Calculations on BiScO3 (Pcca, No. 54) with r2SCAN yield a unit cell volume (20 atoms) of 302.4 Å³.